When trigonal MgCdSeS [P3m1] is calculated with r²SCAN+rVV10, the calculated non-polar reference's band gap is 1.04 eV.
When monoclinic LuYO₂(O₂) [Cm] is calculated with r²SCAN, the calculated non-polar reference's band gap is 2.51 eV.
When trigonal MgCd₇O₈ [P3m1] is calculated with r²SCAN, the calculated non-polar reference's band gap is 0.25 eV.
When orthorhombic BaInAsO [Pmc2₁] is calculated with r²SCAN+rVV10, the calculated non-polar reference's band gap is 0.77 eV.
We ran r²SCAN+U on orthorhombic iron(III) niobate [Pnc2] and found that its calculated non-polar reference's band gap is 2.12 eV.
When Mg4CdS5 [P3m1] is calculated with r²SCAN, the calculated non-polar reference's band gap is 2.26 eV.